crystal & space group & functional & unit cell volume (hexagonal axes, 30 atoms) [Å³] \\
\hline
GaAlO3 & No. 161 & revPBE+D3 & 278.8 \\